DFT results

r2SCAN predicts that Ba2MnAlN3 in P-1 has a volume of the unit cell (14 atoms) of 243.7 Å³.

r²SCAN+SOC predicts that orthorhombic Ta-Ag compound Ta3Ag2 in Fmmm has a volume of the unit cell (20 atoms) of 350.4 Å³.

r2SCAN predicts that orthorhombic Cu2ZnGeTe2S2 in Pmn21 has a volume of the unit cell of 361.9 Å³ and a number of formula units Z of 2.

PBEsol gives triclinic SrCuAgGeS3Se in P1 a volume of the unit cell of 169.5 Å³, a number of formula units Z of 1 and a volume per atom of 21.19 Å³.

r2SCAN predicts that tetragonal RaPdH2 (radium palladium hydride) in P4/mbm has a volume of the unit cell of 141.8 Å³ and a number of atoms in the cell of 8.

rVV10 gives Zr3Ti3Te4 in Amm2 a volume of the unit cell (20 atoms) of 491.5 Å³ and a volume per atom of 24.57 Å³.

AM05 predicts that tetragonal Sc-Au compound ScAu2 in I4/mmm has a volume of the unit cell (6 atoms) of 106.8 Å³.

PBEsol gives monoclinic Pt-Ga compound Pt5Ga in P2/m a volume of the unit cell (6 atoms) of 89.07 Å³.

r2SCAN predicts that cubic Y-Sn compound Y4Sn3 in I-43d has a volume of the unit cell of 803.9 Å³ and a number of formula units Z of 4.

optB88-vdW predicts that orthorhombic SrAlGaS4 (strontium aluminum gallium sulfide) in I222 has a volume of the unit cell (14 atoms) of 331.4 Å³.

r2SCAN gives orthorhombic Pd12Tl4B (palladium thallium boride) in Cmmm a volume of the unit cell (34 atoms) of 546.4 Å³ and a volume per atom of 16.07 Å³.

PET-MAD (a learned potential that was trained on r²SCAN), at its own relaxed structure and not DFT's gives bowieite (Rh2S3) a volume of the unit cell (20 atoms) of 314.2 Å³ and a volume per atom of 15.71 Å³.

PBE predicts that tetragonal Mg-Hf-Pd compound MgHf2Pd2 in P4/mbm has a volume of the unit cell (Z = 2) of 193.0 Å³.

rev-vdW-DF2 predicts that cubic Cr23C6 (chromium carbide) in Fm-3m has a volume of the unit cell (Z = 4) of 1155 Å³.

r²SCAN+rVV10 predicts that monoclinic PbCPH6Cl3 in Pm has a volume of the unit cell (12 atoms) of 190.4 Å³.

r2SCAN predicts that Li5VP3 in Imm2 has a volume of the unit cell of 292.7 Å³, a number of atoms in the cell of 18 and a volume per atom of 16.26 Å³.

PBEsol predicts that tetragonal Ti-Cu-Al compound Ti5CuAl4 in P4/mmm has a volume of the unit cell (Z = 1) of 153.5 Å³ and a volume per atom of 15.35 Å³.

LDA predicts that ScSbSe2Te in R3m has a volume of the unit cell (hexagonal axes) of 388.4 Å³ and a number of formula units Z of 3.

r²SCAN+rVV10 predicts that rhombohedral Bi3InO6 (bismuth indium oxide) in R-3 has a volume of the unit cell (hexagonal axes) of 974.4 Å³ and a number of atoms in the cell of 60.

r2SCAN predicts that monoclinic Pt-Co-Rh-Ni compound Pt2Co5Rh3Ni6 in C2 has a volume of the unit cell (32 atoms) of 385.7 Å³.

PBEsol predicts that ScBP2 in C2/m has a volume of the unit cell of 229.9 Å³ and a number of formula units Z of 4.

r2SCAN predicts that Sr2Pt6Zn3 in R-3c has a volume of the unit cell (hexagonal axes) of 1228 Å³ and a number of formula units Z of 6.

PET-OMat-S (machine-learned potential) gives tetragonal Rh-Pd compound RhPd5 in P4/mmm a volume of the unit cell of 90.61 Å³ and a number of formula units Z of 1.

r2SCAN gives orthorhombic TiTaN3 (titanium tantalum nitride) in Cmcm a volume of the unit cell of 197.8 Å³, a number of atoms in the cell of 20 and a volume per atom of 9.890 Å³.